hP16-tungsten triboride | DFT-PBE | density 9.70 g/cm³ | energy above competing phases 10 meV/atom | cohesive energy 7.08 eV/atom | states at Fermi level 0.07 per eV per atom
orthorhombic holmium orthoferrite, element: O | harmonic phonons (r2SCAN, with PBEsol+U's Born charges) | lowest optical phonon at Γ (negative if imaginary) by r2SCAN 75 cm⁻¹ | highest phonon at Γ without the LO shift by r2SCAN 630 cm⁻¹ | lowest phonon among the waves that double the cell (negative if imaginary) by r2SCAN 65 cm⁻¹ | most imaginary phonon (negative, or 0 if there is none) by r2SCAN 0 cm⁻¹ | top of the phonon spectrum by r2SCAN 633 cm⁻¹ | mean phonon frequency by r2SCAN 325 cm⁻¹